DFT results

| compound | symmetry | case | functional | remark | result | measured |
|---|---|---|---|---|---|---|
| Nb2Se9 | P-1 | at 300 K | r2SCAN+rVV10 | - | lattice thermal conductivity within one 100 nm grain (a) 1.0 W/(m K); lattice thermal conductivity within one 100 nm grain (b) 0.84 W/(m K); lattice thermal conductivity within one 100 nm grain (c) 0.82 W/(m K) | - |
| CaMg3H4P4 | P2, monoclinic | - | MACE-MPA-0 (machine-learned potential) | doubtful: it relaxed to a cell whose proportions differ from the given one's by over 8% | formation energy -0.42 eV per atom | - |
| Ta4CN | P-3m1, trigonal | - | DFT-r2SCAN | - | shear modulus 136 GPa; Young's modulus 351 GPa | - |
| stannite Cu2HgSiTe4 | I-42m, tetragonal | point defect Sm_{Hg}, Δμ at the growth limit of lowest defect ΔH_f | r2SCAN+rVV10 with HSE06 band edges | - | formation energy with Fermi level at valence band top (charge +1) 1.31 eV; formation energy with Fermi level at valence band top (charge 0) 2.15 eV | - |
| Cs2HgCoCl6 | Fm-3m | - | r2SCAN+U+rVV10 | - | electron density of states mass 0.27 m_e; effective density of conduction states at 300 K 3.5e+18 per cm³; distance to the next conduction band of its spin 1.16 eV; hole mass 0.62 m_e; hole density of states mass 1.4 m_e; effective density of valence states at 300 K 4.3e+19 per cm³ | - |
| BaIn2Ga | Amm2 | (010) surface, 5.0 Å film | DFT-HSE06 | - | work function 3.32 eV | - |
| YWB4 | Pbam, orthorhombic | - | DFT-r2SCAN | - | depth of absorption at 30.4 nm by TDDFT 19.1 nm; depth of absorption at 58.4 nm by TDDFT 10.7 nm; reflectance at 30.4 nm by TDDFT 1.32 %; reflectance at 58.4 nm by TDDFT 18.91 % | - |
| SrAg2RuF8 | P2/m, monoclinic | - | DFT-r2SCAN | - | mean Bader charge (Ag) 0.83 e; mean Bader charge (Sr) 1.74 e; mean Bader charge (Ru) 2.16 e; mean Bader charge (F) -0.70 e | - |
| Co2NiPd | P4/nmm, tetragonal | using the Co2PtPd cell parameters | HISS | - | magnetic moment 1.34 μB per atom | - |
| BaAcInS4 | P2_1/m, monoclinic | - | r2SCAN+rVV10 | - | mean Bader basin volume (Ba) 27.4 Å³; mean Bader basin volume (In) 17.2 Å³; mean Bader basin volume (Ac) 24.7 Å³; mean Bader basin volume (S) 32.1 Å³ | - |
| ordered Hg0.6Zn0.4Se0.2Te0.8 | R3m, rhombohedral | - | PET-OMAD-S (machine-learned potential) | - | lowest optical phonon at the zone centre (negative if imaginary) 16.04 cm⁻¹ | - |
| Ta | Fd-3m, cubic | - | DFT-r2SCAN | - | density 16.18 g/cm³; mean distance to the nearest neighbour 2.856 Å; lattice constant a 7.638 Å; mean distance from Ta to its 6 nearest neighbours 2.856 Å | Ta (cubic, Im-3m): density 16.6 g/cm³ |
| MgPd12Bi3 | P4/mmm, tetragonal | - | DFT-r2SCAN | - | permittivity at 633 nm (ε1) -3.1; permittivity at 633 nm (ε2) 38 | - |
| PbSn3O8 | R-3, rhombohedral | bands: hse06, direction: fastest, kelvin: 300, field: 300, length: 50 | ensemble Monte Carlo (on r2SCAN's valleys corrected by HSE06) | - | maximum drift velocity of electrons 2.81 10⁷ cm/s; field at which electrons reach 90% of their maximum velocity 130 kV/cm; mean velocity of electrons over their first 50 nm at 300 kV/cm 3.61 10⁷ cm/s; electron mobility along the field by Monte Carlo 380 cm²/(V s) | - |
| Ba4YPt3O12 | C2/m, monoclinic | - | DFT-r2SCAN | - | states at Fermi level with spin-orbit coupling 0.38 per eV per atom | - |
| RbKGa3 | I4/mmm, tetragonal | - | DFT-r2SCAN | - | electron mass (in the ab plane) 0.19 m_e; electron mass (along c) 0.41 m_e | - |